DFT results

ScHBrCl [P6$_{3}$mc]
functional: r²SCAN+rVV10
u$_{rms}$ of Cl along c at 298 K: 0.105 angstrom
Cl RMS displacement ⊥ c at 298 K: 0.100 angstrom

Ga$_{3}$Co$_{2}$Ca [Cmcm]
functional: DFT (r2SCAN)
RMS atomic displacement (Ga, a axis, 298 K): 0.093 angstrom
r.m.s. amplitude of vibration of gallium parallel to the b axis at 298 K: 0.087 angstrom
u$_{rms}$ of Ga along c at 298 K: 0.080 angstrom

Ga$_{2}$SeS$_{2}$ [Cc]
functional: DFT (r2SCAN)
RMS atomic displacement (Ga, a axis, 298 K): 0.107 angstrom
r.m.s. amplitude of vibration of gallium parallel to the b axis at 298 K: 0.105 angstrom
u$_{rms}$ of Ga along c at 298 K: 0.100 angstrom
RMS atomic displacement (Se, a axis, 298 K): 0.108 angstrom
r.m.s. amplitude of vibration of selenium parallel to the b axis at 298 K: 0.099 angstrom
u$_{rms}$ of Se along c at 298 K: 0.095 angstrom

AgCu2F6 [C2/m]
functional: DFT (r2SCAN)
RMS atomic displacement (Ag, a axis, 298 K): 0.113 angstrom
r.m.s. amplitude of vibration of silver parallel to the b axis at 298 K: 0.102 angstrom
u$_{rms}$ of Ag along c at 298 K: 0.099 angstrom
RMS atomic displacement (Cu, a axis, 298 K): 0.098 angstrom
r.m.s. amplitude of vibration of copper parallel to the b axis at 298 K: 0.090 angstrom
u$_{rms}$ of Cu along c at 298 K: 0.116 angstrom

Sc$_{2}$H$_{3}$P$_{3}$O$_{9}$ [P6$_{3}$/m]
functional: DFT (r2SCAN)
u$_{rms}$ of O along c at 298 K: 0.125 angstrom
O RMS displacement ⊥ c at 298 K: 0.153 angstrom

HfCuTlSe$_{3}$ [Cmcm]
functional: DFT (r2SCAN)
RMS atomic displacement (Hf, a axis, 298 K): 0.088 angstrom
r.m.s. amplitude of vibration of hafnium parallel to the b axis at 298 K: 0.107 angstrom
u$_{rms}$ of Hf along c at 298 K: 0.110 angstrom
RMS atomic displacement (Se, a axis, 298 K): 0.094 angstrom
r.m.s. amplitude of vibration of selenium parallel to the b axis at 298 K: 0.103 angstrom
u$_{rms}$ of Se along c at 298 K: 0.097 angstrom

RhSbP [P2$_{1}$/c]
functional: DFT (r2SCAN)
RMS atomic displacement (Rh, a axis, 298 K): 0.055 angstrom
r.m.s. amplitude of vibration of rhodium parallel to the b axis at 298 K: 0.055 angstrom
u$_{rms}$ of Rh along c at 298 K: 0.055 angstrom
RMS atomic displacement (Sb, a axis, 298 K): 0.063 angstrom
r.m.s. amplitude of vibration of antimony parallel to the b axis at 298 K: 0.061 angstrom
u$_{rms}$ of Sb along c at 298 K: 0.063 angstrom

EuVO4 [I41/amd]
functional: DFT (r2SCAN)
u$_{rms}$ of Eu along c at 298 K: 0.072 angstrom
Eu RMS displacement ⊥ c at 298 K: 0.076 angstrom
u$_{rms}$ of V along c at 298 K: 0.065 angstrom
V RMS displacement ⊥ c at 298 K: 0.076 angstrom
u$_{rms}$ of O along c at 298 K: 0.092 angstrom
O RMS displacement ⊥ c at 298 K: 0.107 angstrom

ordered Ba$_{0.5}$Ca$_{0.5}$AgAs [P-3m1]
functional: r²SCAN+rVV10
u$_{rms}$ of Ba along c at 298 K: 0.097 angstrom
Ba RMS displacement ⊥ c at 298 K: 0.101 angstrom
u$_{rms}$ of Ca along c at 298 K: 0.099 angstrom
Ca RMS displacement ⊥ c at 298 K: 0.113 angstrom
u$_{rms}$ of Ag along c at 298 K: 0.150 angstrom
Ag RMS displacement ⊥ c at 298 K: 0.100 angstrom

CoSrP$_{2}$O$_{7}$ [P2$_{1}$/c]
functional: r²SCAN+U
RMS atomic displacement (Sr, a axis, 298 K): 0.079 angstrom
r.m.s. amplitude of vibration of strontium parallel to the b axis at 298 K: 0.087 angstrom
u$_{rms}$ of Sr along c at 298 K: 0.093 angstrom
RMS atomic displacement (Co, a axis, 298 K): 0.086 angstrom
r.m.s. amplitude of vibration of cobalt parallel to the b axis at 298 K: 0.078 angstrom
u$_{rms}$ of Co along c at 298 K: 0.080 angstrom

Ag2FeSnSe4 [Pmn21]
functional: r²SCAN+rVV10
RMS atomic displacement (Ag, a axis, 298 K): 0.213 angstrom
r.m.s. amplitude of vibration of silver parallel to the b axis at 298 K: 0.190 angstrom
u$_{rms}$ of Ag along c at 298 K: 0.178 angstrom
RMS atomic displacement (Fe, a axis, 298 K): 0.128 angstrom
r.m.s. amplitude of vibration of iron parallel to the b axis at 298 K: 0.144 angstrom
u$_{rms}$ of Fe along c at 298 K: 0.135 angstrom

ScGeTaO$_{6}$ [P4$_{2}$nm]
functional: DFT (r2SCAN)
u$_{rms}$ of O along c at 298 K: 0.065 angstrom
O RMS displacement ⊥ c at 298 K: 0.073 angstrom